compound	symmetry	case	method	remark	VBM depth below vacuum [eV]	experimental value
Ga6Se5S	Cm	sheet, 2 layers	HISS	doubtful	6.4	-
MgGa2SnN4	I-42m, tetragonal	(001) surface plane, outermost layer a half layer of Ga, subsurface 2 N, from the bulk band edges	HSE06 hybrid DFT	-	5.4	-
KLiS	P4/nmm, tetragonal	(100) surface plane, 4.3 Å thin film	DFT (PBEsol)	-	3.1	-
BiCuSe2	Pnma, orthorhombic	(102) surface plane, outermost layer Se, subsurface 2 Cu, from the bulk band edges	r2SCAN+rVV10	-	4.9	-
MnPt2Se6	C2/m, monoclinic	sheet, 2 monolayers	HSEsol	-	5.6	-
thallium(I) fluoride	Pbcm, orthorhombic	sheet, 1 ML	rev-vdW-DF2	-	5.9	-
Sr3Al2P4	C2/c, monoclinic	(110) surface plane, outermost layer Sr, subsurface P, from the bulk band edges	HSE06 hybrid DFT	-	3.5	-
bixbyite indium(III) oxide	Ia-3, cubic	(111) surface plane	r2SCAN+rVV10	-	6.5	In2O3 (Ia-3): surface ionisation energy 8.15 eV
Ag2B2Se3S	C2, monoclinic	(001) surface plane, outermost layer Ag, subsurface Se, from the bulk band edges	HSE06 hybrid DFT	-	5.3	-
Ba2SnS3F2	Pnma, orthorhombic	(011) surface plane, outermost layer Ba, subsurface S, from the bulk band edges	r2SCAN meta-GGA	-	5.2	-
InGa2AlSe6	C2/c, monoclinic	(001) surface plane, 6.5 Å thin film	HSE06 hybrid DFT	-	6.5	-
Li2SnSe3	Cc, monoclinic	(11-1) surface plane, outermost layer a half layer of Se, subsurface 2 Li, from the bulk band edges	r2SCAN+rVV10	-	5.8	-